{"formula": "AlPt₂Ba", "sg": "Pmmn, no. 59", "case": "(001)-oriented surface", "xc": "r2SCAN", "work function φ [eV]": 1.77}
{"formula": "Ba2UAs3", "sg": "C2/m", "xc": "r2SCAN+rVV10", "magnitude of the U spin magnetic moment with spin-orbit coupling [Bohr magnetons]": 1.54}